orthorhombic K2FeVS4 (space group Fddd)
functional: r²SCAN+rVV10
average electron effective mass: 1.90 mₑ

orthorhombic CsMoO3(IO3) (space group Pna21)
functional: r2SCAN
average Bader charge of Cs: 0.92 e
average Bader charge of Mo: 2.80 e
average Bader charge of I: 2.71 e
average Bader charge of O: -1.07 e

monoclinic Rb2Ce2NpS6 (space group C2/m)
functional: r²SCAN+rVV10
electron DOS effective mass: 15 mₑ
conduction-band effective DOS at 300 K: 1.4e+21 cm^-3
energy separation to the next conduction band of the same spin: 0.00 eV
ΔE from CBM to opposite-spin CBM: 0.70 eV
effective mass of a hole (m*h): 28 mₑ
valence band DOS mass: 10 mₑ

monoclinic CdWF6 (space group C2/m)
functional: r²SCAN+U+rVV10
W–F nearest-neighbor distance: 1.94 Å
Cd–F nearest-neighbor distance: 2.20 Å

La2Si2O7 glass, O-site vacancy (V_O), mean over sites
functional: HSE06
remark: this method failed its lab check; a learned potential made the glass
double acceptor level (−/2−) above Ev: 5.57 eV
double acceptor level (−/2−) below Ec: 0.26 eV
transition level (2+/0) above Ev: 3.74 eV
transition level (2+/0) below Ec: 2.09 eV
transition level (0/2−) above Ev: 5.42 eV
transition level (0/2−) below Ec: 0.41 eV

tetragonal Sr2Pt3AuAl4 (space group P-4m2)
functional: r2SCAN
unscreened intraband plasma energy: 4.70 eV
lowest unscreened intraband plasma energy over electric-field directions: 3.52 eV
lowest bulk plasmon energy: 11.86 eV
plasmonic figure of merit −ε′/ε″ at 633 nm: 1.0
solar absorptance of an opaque sample: 29 %
visible light transmittance of a 10 nm film: 34 %

rutile NbO2 (space group P42/mnm)
functional: r²SCAN+rVV10
current spin polarisation (positive for majority spin): 0.00 %
root-mean-square band velocity at EF: 4.46 10⁵ m/s
minimum plasma energy ħω_p over all directions: 3.10 eV
electron mean free path–resistivity product λρ_0: 11.4 10⁻¹⁶ Ω m²
ρ0λ along the optimal transport axis: 6.2 10⁻¹⁶ Ω m²
ρλ along the worst axis: 19.6 10⁻¹⁶ Ω m²

orthorhombic MgCrF5 (space group P212121)
functional: r²SCAN+U
V/N: 11.4 Å³ per atom

tetragonal RbK2VO4 (space group I-42m)
functional: r2SCAN
electron effective mass in the ab plane: 2.3 mₑ
me*[001]: 5.1 mₑ

rhombohedral MgHg3ZnTe5 (space group R3m), -1.2% uniaxial strain along [11-20]
functional: MACE-MPA-0 (machine-learned potential)
strain energy Es: 0.637 meV per atom
uniaxial normal stress (compression negative): -0.485 GPa

tetragonal rutile SnO2
functional: BEEF-vdW
lattice constant a: 4.838 Å
unit-cell parameter c: 3.246 Å
expt.: a = 4.74, c = 3.19 Å (rutile)

Ta3Mn (space group Cmmm), on the lattice of W3Mn
functional: r2SCAN
density of states N(E) averaged over approximately EF ± 0.2 eV: 0.771 states/eV per atom
average Fermi velocity: 4.757 10⁵ m/s

tetragonal Fe5B2P (space group I4/mcm)
functional: r2SCAN
imaginary part of the interband dielectric function at 3 eV: 12
imaginary part of the interband dielectric function at 5 eV: 8.8

monoclinic BaNiSn (space group P21/c)
functional: r2SCAN
Ba 5p orbital occupancy per atom: 6.0
occupied Ba 5p band centre relative to EF: -13.82 eV
Ni 3d orbital occupancy per atom: 9.0
occupied Ni 3d band centre relative to EF: -1.58 eV
Sn 5s orbital occupancy per atom: 1.6
occupied Sn 5s band centre relative to EF: -7.36 eV

3R-CuInO2
functional: r2SCAN
ΔHf: -1.33 eV/atom

tetragonal Pd5AlSi (space group P4/mmm)
functional: r2SCAN
temperature coefficient of resistivity at 300 K: 0.36 % per K
resistivity ρ at T = 77 K: 2.2 μΩ·cm
electrical resistivity ρ at 300 K of a 8 nm wire oriented along the most favourable of the three axes: 23 μΩ·cm
current-weighted electron mean free path at 300 K: 14 nm
Drude scattering time τ at 300 K: 15 fs
electronic contribution to the thermal conductivity at 300 K (Wiedemann–Franz law): 63 W m⁻¹ K⁻¹

cubic MgCo2S4 (space group Fd-3m), (110) surface plane, top layer S, then Co, from the bulk band edges
functional: HSE06
valence band maximum below the vacuum level: 7.01 eV

tetragonal Hf2Si (space group I4/mcm), (101) surface plane, top layer Hf, then Si
functional: r2SCAN
surface formation energy: 2.32 J/m2

orthorhombic PuWC2 (space group Pnma)
functional: r2SCAN
W–C nearest-neighbor distance: 2.10 Å
Pu–C nearest-neighbor distance: 2.41 Å

rhombohedral BaTiO3, La substitutional on Ti (La_Ti), in the growth that favours it most
functional: r²SCAN with HSE06 band edges
remark: further charges may be stable
E_f(q = +1, EF = E_VBM): 3.43 eV
E_f(q = 0, EF = E_VBM): 2.59 eV
E_f(q = -1, EF = E_VBM): 3.14 eV

CdSnZnO3 (space group P21/m)
functional: r²SCAN+D3(BJ)
ΔHf: -1.38 eV/atom

monoclinic GdNbO4 (space group P2/c)
functional: r2SCAN
V/N: 12.6 Å³ per atom

monoclinic Ba3Si2P4 (space group C2/c), at 600 K
functional: r²SCAN+rVV10
grain-interior phonon thermal conductivity parallel to a at 100 nm grain size: 0.61 W m⁻¹ K⁻¹
b-axis lattice thermal conductivity of a single 100 nm grain: 0.55 W m⁻¹ K⁻¹
single-grain lattice thermal conductivity κl (c axis, 100 nm grain): 0.53 W m⁻¹ K⁻¹

tetragonal LaCoCuGe2 (space group I-4m2)
functional: r2SCAN
shear modulus: 66.3 GPa
Young modulus: 164 GPa
transverse contraction ratio: 0.23
crystal density: 7.54 g cm⁻³
bulk modulus: 103 GPa
Ranganathan–Ostoja-Starzewski anisotropy index: 0.31